{"formula": "Sr2Ir2SnSi", "sg": "#99", "xc": "MACE-MPA-0 (machine-learned potential)", "volume [Å³/atom]": 24.4}
{"formula": "KAgSn2Br6", "sg": "#1", "xc": "r²SCAN+rVV10", "energy above hull [meV/atom]": 52, "cohesive energy [eV/atom]": 2.94, "density [g/cm³]": 4.54, "formation energy with spin-orbit coupling [eV/atom]": -0.942}
{"formula": "NiMnTeO6", "sg": "#102", "xc": "r²SCAN+U", "bulk over shear modulus": 1.95, "longitudinal sound speed [km/s]": 7.59, "transverse sound speed [km/s]": 4.19, "mean sound speed [km/s]": 4.67, "Debye temperature [K]": 640, "minimum lattice thermal conductivity [W/(m K)]": 1.9}
{"formula": "AgGe2As3", "sg": "Imm2", "xc": "DFT-LDA", "density of states within about 0.2 eV of the Fermi level [states/eV per atom]": 0.168}
{"formula": "C7H8O3", "sg": "#14", "xc": "r²SCAN+rVV10", "energy above hull [meV/atom]": 249, "cohesive energy [eV/atom]": 4.83, "density [g/cm³]": 1.55}
{"formula": "MgY4Se7", "sg": "#8", "case": "+1% uniaxial strain along [010]", "xc": "r2SCAN meta-GGA", "volume [Å³/atom]": 25.3}
{"formula": "cubic BaF2", "xc": "DFT (PBE)", "elastic constant C33 [GPa]": 87.5, "elastic constant C44 [GPa]": 23.2, "elastic constant C66 [GPa]": 23.2, "measured": "C44 = 25.4 GPa (CaF2 type, single crystal, 298 K)"}
{"formula": "In4GaPAs4", "sg": "#160", "case": "+1.5% biaxial strain in the (0001) plane", "xc": "DFT (PBEsol)", "energy relative to the unstrained cell [meV/atom]": 4.444, "mean in-plane stress, positive in tension [GPa]": 1.748}